{"compound": "Ga₂AlSb₃", "space_group": "I-4m2", "method": "DFT (PBEsol)", "remark": "without LO-TO splitting", "highest Γ-point phonon frequency [cm^-1]": 328}
{"compound": "Rb2CoF4", "space_group": "I4/mmm", "system": "(001) surface, 6.8 Å film", "method": "DFT (PBEsol)", "DOS within ~0.2 eV of E_F [states/eV per atom]": 0.756, "DOS spin polarization near E_F [%]": -100, "highest spin magnetic moment among all atomic sites [μB]": 2.611}
{"compound": "K₄Li₄Mo₃Se₇", "space_group": "Fm-3m", "method": "DFT (r2SCAN)", "net magnetization [Bohr magnetons per atom]": 0.00}
{"compound": "MgHgSi₂As₄", "space_group": "I-4", "method": "strained cells' levels (r2SCAN, without spin-orbit coupling)", "hole deformation potential Ξ_h [eV]": 1.3}
{"compound": "PtRhCo₈", "space_group": "P4/m", "system": "+1% biaxial strain in the (001) plane", "method": "DFT (r2SCAN)", "remark": "doubtful", "total energy per atom referenced to zero strain [meV per atom]": 1.050}
{"compound": "Mg4In3Al", "space_group": "P4/mmm", "method": "DFT (r2SCAN)", "unscreened plasma frequency [eV]": 8.92, "root-mean-square Fermi velocity [×10⁵ m/s]": 13.4, "resistivity–mean free path product (ρλ) [×10⁻¹⁶ Ω m²]": 8.69, "minimum unscreened plasma frequency [eV]": 8.19, "maximum plasma energy ħω_p [eV]": 9.27, "product of bulk resistivity and mean free path (ρ_0λ) along the optimal axis [×10⁻¹⁶ Ω m²]": 8.10}
{"compound": "CoPaI₆", "space_group": "P-31m", "method": "r2SCAN+U+rVV10", "in-plane (ab) hole effective mass [m_e]": 12, "hole mass parallel to the c-axis [m_e]": 22}
{"compound": "CrPt", "space_group": "Pmma", "system": "-3% biaxial strain in the (001) plane", "method": "MS2", "net magnetization [Bohr magnetons per atom]": 0.00}
{"compound": "TiCrSi₄", "space_group": "P2", "method": "DFT (r2SCAN)", "mean atoms-in-molecules (AIM) charge on Ti [e]": 1.22, "mean atoms-in-molecules (AIM) charge on Cr [e]": 0.52, "mean atoms-in-molecules (AIM) charge on Si [e]": -0.43}
{"compound": "Rb₂CaCd₂O₄", "space_group": "C2/m", "method": "DFT (r2SCAN)", "electron density-of-states effective mass [m_e]": 0.48, "N_C (300 K) [cm^-3]": 8.4e+18, "energy separation to the next conduction band [eV]": 2.29, "hole effective mass [m_e]": 3.2, "effective hole mass for density of states calculations [m_e]": 5.1, "effective valence band density of states (300 K) [cm^-3]": 2.9e+20}
{"compound": "Ti₂InN(0001) [P6₃/mmc]/SrP(10-10) [P-62m] interface", "method": "r2SCAN+rVV10 with HSE06 band edges", "remark": "this method failed a lab check: a barrier's change between two metals on one substrate", "φ_Bn [eV]": 0.240, "φ_Bp [eV]": 0.896}
{"compound": "Sr₃InN₃", "space_group": "P6₃/m", "method": "DFT (r2SCAN)", "electron effective mass in the ab plane [m_e]": 0.20, "electron effective mass m_e* along the c direction [m_e]": 0.33}
{"compound": "MgGeP₂", "space_group": "P-4m2", "method": "DFT (r2SCAN)", "calculated volume deformation potential of the minimum direct band gap [eV]": -3.96, "bulk modulus B [GPa]": 71.2}
{"compound": "La₂Ni₃PtAs₄", "space_group": "P-4m2", "method": "DFT (r2SCAN)", "N(E_F) including spin-orbit coupling [per eV per atom]": 0.40}
{"compound": "C₂₄H₃₈N₂O₄", "space_group": "P-1", "method": "r2SCAN+rVV10", "distance to the convex hull [meV per atom]": 86, "energy of cohesion [eV per atom]": 4.60, "calculated density [g/cc]": 1.24}
{"compound": "SrCaSn₂O₆", "space_group": "Pmn2₁", "system": "at 300 K", "method": "DFT (r2SCAN)", "phonon frequency at 50% of cumulative κ_lat (grain size 100 nm) [cm^-1]": 79, "phonon frequency at 90% of cumulative κ_lat (grain size 100 nm) [cm^-1]": 377}
{"compound": "La₂In₈Ga", "space_group": "P4/mmm", "method": "DFT (r2SCAN)", "In 5p PDOS per atom integrated over occupied states": 1.7, "occupied In 5p band centre relative to E_F [eV]": -2.89, "Ga 4s PDOS per atom integrated over occupied states": 1.1, "occupied Ga 4s band centre relative to E_F [eV]": -6.55, "Ga 4p PDOS per atom integrated over occupied states": 2.1, "occupied Ga 4p band centre relative to E_F [eV]": -4.14}
{"compound": "amorphous As₀.₂₇Te₀.₆₅S₀.₀₈", "method": "r2SCAN+rVV10", "remark": "a learned potential made the glass", "mass density (ρ) [g/cc]": 5.328, "elastic modulus (E) [GPa]": 19.652, "average coordination number": 2.387, "mean bond length [Å]": 2.672, "formation energy [eV per atom]": 0.095}
{"compound": "Ca₂YZn₃", "space_group": "Cmmm", "method": "DFT (r2SCAN)", "shear modulus G [GPa]": 30.2, "elastic modulus (E) [GPa]": 73.8, "Poisson coefficient": 0.22, "calculated density [g/cc]": 4.27, "bulk modulus B [GPa]": 44.5, "universal anisotropy index A^U": 0.47}
{"compound": "AgSc₅S₈", "space_group": "F-43m", "method": "DFT (r2SCAN)", "largest phonon frequency in the Brillouin zone [cm^-1]": 401, "highest longitudinal-optic mode frequency at the Brillouin zone centre [cm^-1]": 401, "average phonon wavenumber [cm^-1]": 216, "Debye temperature from the mean lattice vibrational frequency [K]": 415, "maximum phonon gap width Δω_max [cm^-1]": 20, "zero-point vibrational energy [meV per atom]": 40.2}
{"compound": "HfZrTiSiS8", "space_group": "I-4", "method": "hybrid DFT (HSE06)", "calculated band-gap energy [eV]": 1.29}
{"compound": "HfZrO", "space_group": "P21/c", "method": "DFT (r2SCAN)", "B_0 [GPa]": 174}
{"compound": "Cu₂HgPbS₂Te₂", "space_group": "Fmm2", "system": "on the lattice of Cu2HgGeS2Te2", "method": "DFT (PBEsol)", "DOS within ~0.2 eV of E_F [states/eV per atom]": 0.210}
{"compound": "Ru₂MnAl", "space_group": "Fm-3m", "method": "r2SCAN with spin-orbit coupling in second variation", "orbital contribution μ_L to the moment of the most magnetic atom in r²SCAN [μB]": 0.023}
{"compound": "V₆Cr₅Co", "space_group": "Immm", "method": "r2SCAN+rVV10", "net magnetization [Bohr magnetons per atom]": 0.17}
{"compound": "ZnSc2O4", "space_group": "Fd-3m", "method": "DFT (r2SCAN)", "distance to the convex hull [meV per atom]": 41, "energy of cohesion [eV per atom]": 6.17, "calculated density [g/cc]": 4.38}
{"compound": "Cu₂MgSnTe₄", "space_group": "I-42m", "system": "Cu_Mg center, in the growth that favours it most", "method": "r2SCAN+rVV10 with HSE06 band edges", "formation energy for E_F in the middle of the band gap [eV]": -0.01}
{"compound": "WC-type HfS", "space_group": "P-6m2", "system": "(10-10) surface", "method": "DFT (r2SCAN)", "E_surf [J m-2]": 1.75}
{"compound": "NiPd6Cu", "space_group": "P4/mmm", "method": "DFT (r2SCAN)", "unscreened Drude plasma frequency ħω_p [eV]": 5.97, "lowest bare plasma energy over all polarisations [eV]": 5.76, "energy of the lowest plasmon mode [eV]": 7.78, "negative of the ratio of the real to the imaginary part of the permittivity at 633 nm": 0.86, "absorptance averaged over the solar spectrum in the opaque limit [%]": 26, "visible light transmittance of a 10 nm film [%]": 23}
{"compound": "Sr₂Ca₂Sb₂Se", "space_group": "I4/mmm", "system": "on the lattice of Sr2Ca2Sb2S", "method": "DFT (r2SCAN)", "conduction-band effective mass [m_e]": 0.28}
{"compound": "Ba2Cu2S3", "space_group": "C2/m", "system": "holes", "method": "r2SCAN+SOC", "remark": "The undoped crystal's own electrons and holes change the coefficient by 10 μV/K or more up to 10¹⁸ per cm³ at 600 K and up to 10¹⁹ at 900 K, and the second set's often at heavier doping and lower temperature too. Those values, of which some even have their sign reversed, hang on the gap, and on giving electrons and holes the same relaxation time. r2SCAN usually makes a gap too narrow. HSE06 gives these bands a gap of 1.49 eV", "S (300 K, doping 1e+18 cm⁻³) [μV/K]": 576, "S (300 K, doping 1e+19 cm⁻³) [μV/K]": 379, "S (300 K, doping 1e+20 cm⁻³) [μV/K]": 197, "S (300 K, doping 1e+21 cm⁻³) [μV/K]": 76}
{"compound": "Fr₂PaCl₆", "space_group": "P-3m1", "method": "hybrid DFT (HSE06)", "calculated band-gap energy [eV]": 3.40}